NiO3Te [Pnma] was studied in r2SCAN+U, where its linear pressure coefficient of Eg equals 2.8 meV/GPa, its calculated band-gap deformation potential dE_g/d ln V equals -0.32 eV, its calculated rate of change of the minimum vertical gap with the natural logarithm of volume equals -0.64 eV, its d ln M/d ln V equals 0.07 and its bulk modulus B equals 114 GPa. Within r²SCAN, Ta3Te4 [C2/m] is found to have a d ln M/d ln V of 4.63 and a bulk modulus B of 73.2 GPa. CoPt9Rh2 [P4/mmm] was studied in r²SCAN, where its largest sphere-integrated spin magnetic moment equals 2.33 μ_B. a bilayer with Mo0.75W0.25Se2 on top of Sb2Te2Se was studied in r2SCAN+rVV10 with HSE06 band edges, where its ΔEc (top layer relative to the bottom layer) equals 0.657 eV. In-Zn-Ge-O glass (cation ratio In:Zn:Ge = 45:32:23) was studied in r2SCAN+rVV10 (remark: a learned potential made the glass; this method failed its lab check; its conductivities tend to be low), where its Allen–Feldman thermal conductivity κAF at 300 K equals 0.708 W/(m K) and its thermal diffusivity κ/(ρc) at 300 K equals 0.286 mm²/s. Within r²SCAN, La3Al2Ge4 [C2/m] is found to have an average La Bader charge of 1.37 e, an average Al Bader charge of 0.91 e and an average Ge Bader charge of -1.48 e. Within GGA-PBEsol, Pd4Se7Te [P3m1] is found to have an electronic density of states near the Fermi level (within about 0.4 eV) of 0.412 states/eV per atom, a Γ-point frequency of the computational cell's topmost phonon branch of 224.7 1/cm and an E_mix (ref. PdTe2 and PdSe2, both P-3m1) of 3.601 meV/atom. Ba2CdF6 [Immm] was studied in r2SCAN shifted to the HSE06 gap, where its zero-frequency electronic refractive index equals 1.54, its high-frequency dielectric constant ε∞ equals 2.36, its 589 nm refractive index equals 1.55, its birefringence in the long-wavelength limit equals 0.003, its Δn at 589 nm equals 0.003 and its V-number equals 80. Within r2SCAN+rVV10, Cu2S4Tl2Zr [C2/m] is found to have a crystal density of 6.76 g cm⁻³, an energy above the lowest-energy combination of other phases of 8 meV/atom and a cohesion energy of 4.36 eV per atom. An oxygen divacancy in alpha-BeO was studied in HSE, where its metastable transition level ε(3+/2+) measured from the VBM equals 2.77 eV, its metastable transition level ε(3+/2+) measured down from the CBM equals 6.81 eV, its metastable transition level ε(2−/3−) measured from the VBM equals 8.86 eV and its metastable transition level ε(2−/3−) measured down from the CBM equals 0.72 eV. Within HSE, Lu2S2Te [Immm] (on the lattice of Sc2S2Te) is found to have a calculated minimum vertical band gap of 2.418 eV. the orthorhombic ZrPtGe(001)/rhombohedral KLuS2(0001) interface was studied in r2SCAN+rVV10 (remark: this method failed a lab check: work of separation), where its ideal work of separation equals 0.527 J/m^2. Within r²SCAN, Ga10La2Zn(001) [I4/mmm] (terminated by half a plane of La, with Ga beneath) is found to have a work function φ of 3.2 eV. Within r2SCAN+rVV10 with HSE06 band edges, CuAu(101) on GaN(11−20) (wurtzite structure) is found to have an n-type Schottky barrier height of 1.51 eV. Rh4Ta2Zn3 [C2/m] was studied in r²SCAN, where its average Ta Bader charge equals 1.44 e, its average Rh Bader charge equals -0.85 e and its average Zn Bader charge equals 0.18 e. AsPSn2 [Amm2] was studied in r²SCAN, where its imaginary part of the interband dielectric function at 0.5 eV equals 2.2, its imaginary part of the interband dielectric function at 0.75 eV equals 1.2, its imaginary part of the interband dielectric function at 1 eV equals 1.0, its imaginary part of the interband dielectric function at 1.25 eV equals 1.3, its imaginary part of the interband dielectric function at 1.5 eV equals 4.2 and its imaginary part of the interband dielectric function at 2 eV equals 24.